Simulation summary

cubic AlAs (110) grown on cubic GaAs (110) / r2SCAN+rVV10 with HSE06 band edges / valence band offset E_v(AlAs) − E_v(GaAs) -0.64 eV; vs measured: the interface of AlAs with GaAs: valence band offset = 0.4 eV (in size, film, (110) face, GaAs grown on AlAs, MBE at 580 C)
orthorhombic RuP2 (101) grown on tetragonal HfO2 (001) / r2SCAN+rVV10 with HSE06 band edges / valence band offset E_v(RuP2) − E_v(HfO2) 4.06 eV / conduction band offset E_c(RuP2) − E_c(HfO2) -1.20 eV